Calculated properties

crystal & symmetry & functional & result \\
\hline
HgCdSe2 & P3m1 & HSE06 + SOC & CBM effective mass 0.06 m0 \\
trigonal BaEuCu2Sb2 & P-3m1 & r2SCAN+rVV10 & Ba 5d PDOS at EF (states/eV/Ba atom) 0.27; Eu 5d PDOS at EF (states/eV/Eu atom) 0.22; Eu 4f PDOS at EF (states/eV/Eu atom) 0.31; Cu 3d PDOS at EF (states/eV/Cu atom) 0.021; Sb 5s PDOS at EF (states/eV/Sb atom) 0.002; Sb 5p PDOS at EF (states/eV/Sb atom) 0.061 \\